First-principles data

- tetragonal barium silver tin selenide BaAg2SnSe4 in I-42m: PBEsol cell volume V 434.2 Å³, number of atoms in the cell 16
- lithium niobate-type magnesium titanate: PBEsol cell volume V (hexagonal axes, 30 atoms) 304.8 Å³
- trigonal Sn3Zr2S7Se3 in P3m1: rVV10 cell volume V (15 atoms) 364.3 Å³
- InGa2BN4 in P3m1: r2SCAN cell volume V (8 atoms) 88.30 Å³, volume per atom 11.04 Å³
- rhombohedral Ge4S2SeTe in R3m: r2SCAN cell volume V (hexagonal axes) 561.8 Å³, number of formula units Z 3
- tetragonal Nb-W-Ru-Co compound NbWRu2Co4 in P4mm: SevenNet-0 (machine-learned potential) cell volume V (Z = 1) 103.9 Å³
- triclinic NbAsS5 in P-1: r2SCAN+rVV10 cell volume V 639.2 Å³, number of formula units Z 4, volume per atom 22.83 Å³
- V2Ti4C3N3 in P3m1: PET-OMat-S (machine-learned potential) cell volume V (12 atoms) 117.0 Å³, volume per atom 9.746 Å³
- tetragonal NpAsS in P4/nmm: r2SCAN cell volume V (6 atoms) 128.9 Å³, volume per atom 21.48 Å³
- LiTaO3 in Pm-3m: PBEsol cell volume V (Z = 1) 60.61 Å³, volume per atom 12.12 Å³
- La4SbS3 in Pmmm: PET-MAD-S 1.6 (machine-learned potential) cell volume V (8 atoms) 222.0 Å³
- Ruddlesden–Popper V3Sr4O10: r2SCAN+U cell volume V (Z = 2) 414.5 Å³
- HfGeN2 in P4/nmm: MACE-MPA-0 (machine-learned potential) cell volume V (Z = 2) 107.6 Å³, volume per atom 13.45 Å³
- monoclinic TaAl2PO8 in P2: r2SCAN cell volume V 108.0 Å³, number of formula units Z 1
- Cs2PtHgH6 in P-3m1: r2SCAN cell volume V (10 atoms) 254.2 Å³
- trigonal Ta6CN2 in P-31m: r2SCAN+SOC cell volume V 120.8 Å³, number of atoms in the cell 9
- hexagonal hafnium chromium nitride Hf2CrN in P63/mmc: LDA (remark: not the ground state) cell volume V (Z = 2) 112.2 Å³
- Cd4MgBeS2Se4 in Cm: HSE06 cell volume V 604.5 Å³, number of formula units Z 2
- Sb4Se3STe2 in Pm: PBE+D3(BJ) cell volume V 274.0 Å³, number of formula units Z 1, volume per atom 27.40 Å³
- In4N2AsSb in P-4m2: PBEsol cell volume V (Z = 1) 179.1 Å³, volume per atom 22.39 Å³
- Sn4N2TeSe in P-6m2: HSE12 cell volume V 162.7 Å³, number of atoms in the cell 8
- tetragonal GaSiO3 in I41/a: r2SCAN cell volume V (Z = 32) 2517 Å³
- rhombohedral Sc2CuSeS3 in R-3m: r2SCAN cell volume V (hexagonal axes) 868.1 Å³, number of atoms in the cell 42
- Ti2S in P63/mmc: HSE06 cell volume V 94.24 Å³, number of formula units Z 2